crystal; space group; method; result
CrMgCaNaSi4O12; No. 5; HSE06; calculated band gap 5.13 eV
GaNi2O4; No. 227; r2SCAN; "magnetisation 0.51 T; spin polarisation at Fermi level 100 %"